First-principles data

tetragonal FeAu (P4/mmm) by r2SCAN meta-GGA -> logarithmic derivative of the magnetic moment with respect to volume 0.38, incompressibility K 157 GPa